Formula	Space group	Theory	Remark	Result
Li₃ScF₆	P3̄c1, #165	r2SCAN meta-GGA	-	volume of the conventional unit cell (Z = 6) 619.2 Å³
Zn₃Sn₃P₄	P1, #1	r2SCAN+rVV10	-	unit-cell volume 1870 Å³; number of atoms in the cell 80
V₂Si₂O₇	Fd3̄m, #227	HSE06 hybrid DFT	-	cell volume V (88 atoms) 752.4 Å³
SrRhSi	P213	r2SCAN meta-GGA	-	unit-cell volume (12 atoms) 271.0 Å³
ZrVC₂	P4/mmm, #123	PET-OMAD-S (machine-learned potential)	-	conventional cell volume 43.32 Å³; number of formula units Z 1; volume per atom 10.83 Å³
stishovite (SiO₂)	P4₂/mnm, #136	r2SCAN meta-GGA	-	cell volume 46.75 Å³; number of formula units Z 2
Sc₃Ni₇Si₄	C2/m, #12	r2SCAN meta-GGA	-	unit-cell volume 368.8 Å³; number of atoms in the cell 28; volume per atom 13.17 Å³
Au₃CuSn₄	C2/m, #12	GGA-PBEsol	-	unit-cell volume (16 atoms) 343.6 Å³
L21 TiFe₂Al	-	WC	-	cell volume (Z = 4) 193.0 Å³; volume per atom 12.06 Å³
RbBa₄Sb₃O	I4/mcm, #140	GGA-PBE	-	conventional cell volume (36 atoms) 1368 Å³
BaCa2Mg	P4mm	GGA-PBEsol	-	unit cell volume (Z = 1) 159.2 Å³
LaPd₄Cu₂Al	R3̄m, #166	r2SCAN meta-GGA	-	volume of the unit cell (hexagonal axes) 398.9 Å³; number of atoms in the cell 24
CsRbCd2As2	P-3m1	GGA-PBEsol	-	volume of the conventional unit cell 196.9 Å³; number of formula units Z 1; volume per atom 32.82 Å³
BePbZn₂S₄	I4̄2m, #121	GGA-PBEsol	-	unit cell volume (Z = 2) 325.3 Å³
Pt₃Ni₃As₂	P4̄m2, #115	RPBE	-	unit-cell volume (8 atoms) 114.4 Å³; volume per atom 14.29 Å³
LiMgMoCl6	P-31c	r2SCAN+U	-	unit cell volume (18 atoms) 399.1 Å³
HfO₂	P3̄m1, #164	PBE+D3(BJ)	-	volume of the unit cell (Z = 1) 41.78 Å³
Cs2ZnGe3Te8	P212121	BLYP	it relaxed far from the starting structure	conventional cell volume (56 atoms) 2766 Å³
InSbO4	P-421m	r2SCANh	-	conventional cell volume 144.8 Å³; number of atoms in the cell 12
Ca3Ag4Bi4	Immm	r2SCAN+rVV10	-	unit cell volume (Z = 2) 574.4 Å³
Ba₅(BO₃)₃(CN)	C222₁, #20	r2SCAN meta-GGA	-	conventional cell volume 1238 Å³; number of formula units Z 4; volume per atom 16.29 Å³
Cs₂MnTe₂	Ibam, #72	GGA-PBE	-	conventional cell volume 889.8 Å³; number of formula units Z 4
CdHgSSe	P3m1, #156	PET-OMat-S+D3(BJ) (machine-learned potential)	-	volume of the conventional unit cell 218.7 Å³; number of formula units Z 2; volume per atom 27.33 Å³
Na₂Cu₂CrTe₄	C2/m, #12	r2SCAN meta-GGA	-	conventional cell volume 442.4 Å³; number of formula units Z 2